First-principles data

When tetragonal Ge1 Ni2 Sb1 Ti2 (I4̄2d) is calculated with r²SCAN, the worst-axis resistivity scaling figure of merit ρ_0 × λ is 20.9 ×10⁻¹⁶ Ω m².
When orthorhombic Ga5 Sc1 (Cmmm) is calculated with r²SCAN, the worst-axis resistivity scaling figure of merit ρ_0 × λ is 12.2 ×10⁻¹⁶ Ω m².
We ran r²SCAN on Mg2ZnAl (Amm2) and found that its worst-axis resistivity scaling figure of merit ρ_0 × λ is 13.3 ×10⁻¹⁶ Ω m².
We ran r2SCAN+rVV10 on monoclinic As1 Bi1 Sn1 (C2/m) and found that its worst-axis resistivity scaling figure of merit ρ_0 × λ is 21.5 ×10⁻¹⁶ Ω m².
We ran r²SCAN on Bi3RhO7 (C2221) and found that its worst-axis resistivity scaling figure of merit ρ_0 × λ is 38.9 ×10⁻¹⁶ Ω m².
When tetragonal Al4 Au3 La2 Mg1 (P4̄m2) is calculated with r²SCAN, the worst-axis resistivity scaling figure of merit ρ_0 × λ is 22.4 ×10⁻¹⁶ Ω m².
When stage-1 EuC₆ is calculated with r²SCAN, the worst-axis resistivity scaling figure of merit ρ_0 × λ is 105 ×10⁻¹⁶ Ω m².
We ran r²SCAN on tetragonal Nb1 Sb2 (I4/mcm) and found that its worst-axis resistivity scaling figure of merit ρ_0 × λ is 19.8 ×10⁻¹⁶ Ω m².